We ran DFT (PBE) on the scandium indium nitride ScIn3N4 [P3m1, trigonal] and found that its cell volume V is 127.8 Å³ and its number of formula units Z is 1.
When the cesium copper gallium telluride Cs4CuGaTe4 [I222, orthorhombic] is calculated with r2SCAN+rVV10, the cell volume V is 830.4 Å³ and the number of formula units Z is 2.
We ran r2SCAN meta-GGA on gamma-Bi2MoO6 and found that its cell volume V (Z = 4) is 501.8 Å³ and its volume per atom is 13.94 Å³.
When La2RhTe [R-3m] is calculated with HSE06 hybrid DFT, the cell volume V (hexagonal axes, Z = 3) is 361.0 Å³.
We ran r2SCAN meta-GGA on the titanium indium nitride Ti5In2N3 [R-3m, rhombohedral] and found that its cell volume V (hexagonal axes, Z = 3) is 401.2 Å³.
When W3Mo [Cmmm] is calculated with r2SCAN+SOC, the cell volume V is 126.8 Å³ and the number of formula units Z is 2.
When CuPS3 [P42/mnm, tetragonal] is calculated with DFT (PBEsol), the cell volume V (20 atoms) is 407.9 Å³.
When LaFe4Al8 intermetallic [I4/mmm, tetragonal] is calculated with r2SCAN+rVV10 (remark: doubtful), the cell volume V is 392.2 Å³ and the number of formula units Z is 2.
We ran SevenNet-l3i5 (machine-learned potential) on the barium zirconium tin oxide Ba3Zr2SnO9 [Cmmm, orthorhombic] and found that its cell volume V is 454.5 Å³ and its number of atoms in the cell is 30.
When the mercury iron fluoride HgFeF6 [P-1, triclinic] is calculated with r2SCAN+U+rVV10, the cell volume V is 106.6 Å³, the number of atoms in the cell is 8 and the volume per atom is 13.32 Å³.
When BeP2 [I-42d] is calculated with HSE06 hybrid DFT, the cell volume V (Z = 8) is 411.8 Å³.
When the zirconium tin selenide ZrSn2Se6 [R-3, rhombohedral] is calculated with DFT-LDA, the cell volume V (hexagonal axes) is 663.6 Å³, the number of atoms in the cell is 27 and the volume per atom is 24.58 Å³.